DFT results

compound, space group, case, theory, remark, highest zone-center phonon frequency [cm-1]
V2WIn, "P4/mmm, No. 123", at the lattice parameters of Ti2WIn, r²SCAN, doubtful; without LO-TO splitting, 248